DFT results

rhombohedral Y6RuO12 in R-3 by r²SCAN (remark: the magnetic order is undecided) → total spin moment 2.00 μB per formula unit
orthorhombic MgMn4Ge3 in Cmcm by r²SCAN → total spin moment 0.00 μB per formula unit
monoclinic CoS2O5 in C2/c by r²SCAN → total spin moment 0.00 μB per formula unit
Mn4Cr3Ru in Pmmm by r²SCAN (remark: doubtful; another spin order may be lower) → total spin moment 5.66 μB per formula unit